First-principles data

formula	space group	functional	polycrystalline transverse sound velocity [km s⁻¹]	Debye temperature derived from elastic moduli [K]
monoclinic CsRbLi2TiSe4	P2	DFT-PBEsol	1.678	181.3
orthorhombic BaFeCoP2	F222	SevenNet-l3i5 (machine-learned potential)	2.793	353.6